Computed values

Compound, Space group, Method, Result
trigonal YNi₂Au₃, P3̄m1, DFT (r2SCAN), D_calc 13.15 g/cm³; formation energy ΔEcp relative to the most competing phases 195 meV per atom; E_coh 4.26 eV/atom; electronic DOS g(EF) 0.62 per eV per atom
KPb2OsO6, P21/c, DFT (r2SCAN), number of 3p electrons per potassium atom in filled states 5.9; DOS-weighted average of E − EF over occupied K 3p states -13.29 eV; number of 6s electrons per lead atom in filled states 1.7; DOS-weighted average of E − EF over occupied Pb 6s states -6.72 eV; number of 6p electrons per lead atom in filled states 0.9; DOS-weighted average of E − EF over occupied Pb 6p states -4.03 eV